When K3LiP2O7 (C2221) is calculated with r2SCAN+rVV10, the density is 2.70 g/cm³, the energy above competing phases is -16 meV/atom and the cohesive energy is 4.95 eV/atom.